First-principles data

r2SCAN+rVV10 predicts that Al3Sc(111) on HfO2(001) (tetragonal zirconia structure) (remark: this method failed its lab check) has a separation work of 1.11 J m⁻², a Wad (capped at 2γ_metal) of 1.11 J m⁻² and a θc of 105 °.